Simulation summary

compound  symmetry  case  functional  remark  atomic volume [Å³ per atom]
SnMg₃SrN₄  #8  -  r²SCANh  -  14
half-Heusler PtHfGe  -  uniaxial strain ∥ [001]: +1.2%  optB88-vdW  -  20
CuBa₂O₂F  #166  -  r²SCAN  -  22
MnRuAs2P2  P2/m  1 + 1 superlattice  r²SCAN  doubtful  15